First-principles data

Calculations on the V_C defect in triclinic Rb2(C6HO4Cl2)2(C6H2O4Cl2)·6H2O (#2) (crystallographic site 2i, (x, y, z) = (0.48, 0.1, 0.15)) with r2SCAN+rVV10 with HSE06 band edges yield a number of unpaired spins in charge state +1 of 1 and a number of unpaired spins in charge state 0 of 0.00.

Calculations on hexagonal barium silicide (#191) (ε_biax = -3% in the (11-20) plane) with M06-SX (remark: doubtful) yield a strain energy of 13.24 meV atom⁻¹.

With GGA-PBEsol, we obtain for Ti2NiAu (P4mm) (+1.2% biaxial strain in the (100) plane) (remark: without LO-TO splitting) a highest phonon wavenumber at q = 0 (without LO–TO splitting) of 296 cm⁻¹.

Calculations on rhombohedral La2MnAlO6 (#148) with r²SCAN yield a density of states within about 0.2 eV of the Fermi energy of 0.304 states/eV per atom, a degree of spin polarisation around E_F of 100 % and a largest atomic spin magnetic moment of 3.511 Bohr magnetons.

With r2SCAN+rVV10, we obtain for orthorhombic Fr2NpO3 (#36) an effective mass of electrons along the crystallographic c axis of 2.5 m_0.

Calculations on orthorhombic Mg6Zn6In (#71) with r²SCAN yield a DOS at the Fermi level of 0.38 per eV per atom.

With MS-B86bl, we obtain for cubic LiKHgTe (#216) an electron band mass of 0.32 m_0.

Calculations on Mg2FeZnGe2 (P4/nmm) with r²SCAN yield a highest magnetic moment on any atom of 2.66 Bohr magnetons, a saturation magnetisation μ_0M_s of 0.00 T, a magnitude of the spin polarization at the Fermi level of 0.00 % and an E(lowest non-FM order) − E(FM) of -25 meV per magnetic atom.

Calculations on monoclinic Ra2OAtF (#12) with r2SCAN shifted to the HSE06 gap + SOC yield a RI (long-wavelength limit) of 1.92, a clamped-ion dielectric permittivity ε(∞) of 3.69, a real part of the complex refractive index at 589 nm of 1.98, a double refraction at long wavelengths of 0.038, a birefringence at a wavelength of 589 nm of 0.046 and an Abbe number V_d of 20.

Calculations on monoclinic RbFeBr4 (#11) with r2SCAN+U+rVV10 yield a Rb 4p orbital occupancy per atom of 6.0, a normalized first moment of the occupied Rb 4p projected density of states about the VBM of -9.07 eV, a Fe 3d orbital occupancy per atom of 5.9, a normalized first moment of the occupied Fe 3d projected density of states about the VBM of -5.32 eV, a Br 4p orbital occupancy per atom of 5.5 and a normalized first moment of the occupied Br 4p projected density of states about the VBM of -1.23 eV.

With HSE, we obtain for the Ca_Hf-Sn_Hf complex in monoclinic hafnium dioxide a total magnetisation (charge state -2) of 0 Bohr magnetons.

Calculations on monoclinic elemental nitrogen (#12) (P = 1.5 GPa) with HSE06+D3 (remark: doubtful: the cell may not be fully relaxed) yield a cell length a of 5.506 Å.